{"formula": "orthorhombic Ti4W4Co4Ni3Pt", "sg": "Immm, #71", "xc": "MACE-MPA-0 (machine-learned potential)", "unit cell volume (32 atoms) [Å³]": 433.1}
{"formula": "rhombohedral Ca3WO6", "sg": "R-3, #148", "xc": "PBEsol", "unit cell volume (hexagonal axes) [Å³]": 821.4, "number of atoms in the cell": 60, "volume per atom [Å³]": 13.69}
{"formula": "cubic Cs2CuAlCl6", "sg": "Fm-3m, #225", "xc": "PET-OMAD-S (machine-learned potential)", "unit cell volume [Å³]": 947.1, "number of atoms in the cell": 40}
{"formula": "LaTiZnGe2", "sg": "I-4m2", "xc": "LDA", "unit cell volume (10 atoms) [Å³]": 191.6}
{"formula": "orthorhombic TaW", "sg": "Cmme, #67", "xc": "HSEsol", "unit cell volume [Å³]": 131.8, "number of atoms in the cell": 8}
{"formula": "β-TeO3", "xc": "r²SCAN+rVV10", "unit cell volume (hexagonal axes, Z = 6) [Å³]": 272.4, "volume per atom [Å³]": 11.35}
{"formula": "Mg6Al2Si", "sg": "P-62m", "xc": "r²SCAN", "unit cell volume [Å³]": 180.0, "number of formula units Z": 1}
{"formula": "Sr6S5Se", "sg": "C2/m", "xc": "r²SCAN", "unit cell volume (24 atoms) [Å³]": 674.9, "volume per atom [Å³]": 28.12}
{"formula": "monoclinic Ru2GeSi", "sg": "P21/m, #11", "xc": "PBE", "unit cell volume [Å³]": 116.0, "number of formula units Z": 2, "volume per atom [Å³]": 14.50}
{"formula": "tetragonal Hf4Ru12C3", "sg": "P4/mmm, #123", "xc": "r²SCAN", "unit cell volume (19 atoms) [Å³]": 261.2}
{"formula": "orthorhombic YCrO3", "xc": "r²SCAN+U", "unit cell volume [Å³]": 219.0, "number of atoms in the cell": 20}
{"formula": "tetragonal ordered Hg0.2Zn0.8S", "sg": "I-4m2, #119", "xc": "SCAN+rVV10", "unit cell volume (20 atoms) [Å³]": 407.1, "volume per atom [Å³]": 20.36}
{"formula": "GdTaVO6", "sg": "P21", "xc": "r²SCAN", "unit cell volume [Å³]": 222.1, "number of formula units Z": 2}
{"formula": "orthorhombic Sr23PbHf4O32", "sg": "Cmmm, #65", "xc": "r²SCAN", "unit cell volume [Å³]": 2083, "number of formula units Z": 2}
{"formula": "monoclinic AlBN2", "sg": "Cm, #8", "xc": "rev-vdW-DF2", "unit cell volume (24 atoms) [Å³]": 243.4, "volume per atom [Å³]": 10.14}
{"formula": "orthorhombic Pb2SnTiS6", "sg": "Amm2, #38", "xc": "PBEsol", "unit cell volume (Z = 2) [Å³]": 544.3, "volume per atom [Å³]": 27.21}
{"formula": "trigonal LiRaFeF6", "sg": "P312, #149", "xc": "HSE06", "unit cell volume [Å³]": 140.2, "number of atoms in the cell": 9}
{"formula": "orthorhombic CuSnO3", "sg": "Pnma, #62", "xc": "r²SCAN", "unit cell volume [Å³]": 219.6, "number of formula units Z": 4}
{"formula": "InAlN2", "sg": "R-3m", "xc": "WC", "unit cell volume (hexagonal axes) [Å³]": 125.3, "number of formula units Z": 3, "volume per atom [Å³]": 10.44}
{"formula": "tetragonal Ti3Pd2Zn", "sg": "P4mm, #99", "xc": "r²SCAN+D3(BJ)", "unit cell volume [Å³]": 91.08, "number of atoms in the cell": 6, "volume per atom [Å³]": 15.18}
{"formula": "triclinic InAl3Sb2As2", "sg": "P1, #1", "xc": "PBEsol", "unit cell volume [Å³]": 433.8, "number of formula units Z": 2}
{"formula": "monoclinic HfLi2Au2Hg", "sg": "Cm, #8", "xc": "BEEF-vdW", "unit cell volume (12 atoms) [Å³]": 226.8}
{"formula": "rhombohedral La3Pt2", "sg": "R-3, #148", "xc": "SevenNet-l3i5 (machine-learned potential)", "unit cell volume (hexagonal axes) [Å³]": 1263, "number of formula units Z": 9}
{"formula": "murdochite-type Ni6MnO8", "sg": "Fm-3m", "xc": "r²SCAN+U", "unit cell volume [Å³]": 578.4, "number of atoms in the cell": 60}